When InSiPS (No. 160) is calculated with r2SCAN+rVV10, the total magnetic moment per formula unit is 0.00 μ_B.

When smithite (AgAsS2) (C2/c) is calculated with r2SCAN+rVV10, the net magnetic moment is 0.00 μB per formula unit.

When PbSn2(SO4)2(SeO4)4 (No. 2) is calculated with r2SCAN+rVV10, the magnetic moment is 0.00 μB/formula unit.

We ran r2SCAN+rVV10 on La6BiS4 (Cmcm) and found that its net moment is 0.00 μB/formula unit.

We ran DFT (LDA) on C15 NbCo2 (No. 227) and found that its magnetic moment per formula unit is 0.00 μB.

We ran DFT-PBEsol on Mn2PtNi (No. 65) (remark: another spin order may be lower) and found that its magnetic moment is 8.56 μB/formula unit.

We ran r2SCAN+U+rVV10 on ScWO4 (No. 13) and found that its magnetic moment per formula unit is 0.00 μB.

We ran DFT-r2SCAN on LiCl·H2O (No. 38) and found that its net moment per formula unit is 0.00 μB.

We ran r2SCAN+rVV10 on MnPtS4 (No. 2) and found that its magnetic moment per formula unit is 0.00 μB.

We ran DFT-PBEsol on LiTi2Ir (No. 129) (remark: the magnetic order is undecided) and found that its total magnetic moment per formula unit is 0.62 μ_B.

We ran DFT-r2SCAN on SnGe2O6 (No. 60) and found that its magnetic moment is 0.00 μB/formula unit.

When Bi2B8O15 (No. 2) is calculated with DFT-r2SCAN, the net moment is 0.00 μB/formula unit.

When Ba4Sc3O10 (No. 139) is calculated with DFT-r2SCAN (remark: the magnetic order is undecided), the total magnetic moment per formula unit is 3.00 μ_B.

When Rb3MnRh2Hf4O14 (No. 2) is calculated with DFT-r2SCAN (remark: the magnetic order is undecided), the magnetic moment is 4.00 μB per formula unit.

When LaNi2B (No. 180) is calculated with DFT-PBE, the magnetic moment is 0.00 μB per formula unit.

We ran r2SCAN+U+rVV10 on Tl3CrBrCl4 (No. 5) and found that its total magnetic moment per formula unit is 0.00 μ_B.

When Ti4ZnAlO2 (P-6m2) is calculated with DFT-r2SCAN, the total magnetic moment is 1.8 μB per formula unit.

We ran DFT-r2SCAN on Sc3GeB (No. 221) and found that its magnetic moment is 0.00 μB/formula unit.

When ZnSc11W12O48 (No. 1) is calculated with r2SCANh (remark: the magnetic order is undecided), the total magnetic moment is 1.00 μB per formula unit.

When NpO2F2 (No. 166) is calculated with BEEF-vdW (remark: other calculations of this phase find no net moment), the total magnetic moment is 1.0 μB/formula unit.

We ran DFT-r2SCAN on Hf3GeSi5 (No. 63) and found that its total spin moment is 0.00 μB/formula unit.

We ran DFT-HSE06 on Ga2Al8As5P5 (No. 115) and found that its magnetic moment per formula unit is 0.00 μB.

When Cr2TiTe4 (No. 12) is calculated with r2SCAN+rVV10, the magnetic moment per formula unit is 8.00 μB.

We ran GAM on NiRh3Co4 (P4mm) (remark: another spin order may be lower) and found that its total spin moment is 10.52 μB per formula unit.

When Tl4Pb3Se5 (No. 166) is calculated with r2SCAN+rVV10, the total spin moment is 0.00 μB per formula unit.

When BeGeO3 (Cc) is calculated with DFT-r2SCAN, the magnetic moment is 0.00 μB per formula unit.

We ran DFT-r2SCAN on CrCl3 (C2/m) and found that its total spin moment is 3.0 μB/formula unit.

We ran rev-vdW-DF2 on Rb2K2H3(OH) (No. 42) and found that its net moment is 0.00 μB/formula unit.

We ran r2SCAN+rVV10 on RbCr2Se4 (No. 12) and found that its net moment per formula unit is 5.29 μB.

We ran DFT-PBE on Rb3BiBr6 (No. 167) and found that its total spin moment per formula unit is 0.00 μB.

We ran DFT-HSE06 on Ba4Hf3TiO12 (No. 123) and found that its net magnetic moment is 0.00 μB/formula unit.

We ran N12 on VZrPtS6 (P3m1) (remark: another spin order may be lower) and found that its magnetic moment is 1.06 μB/formula unit.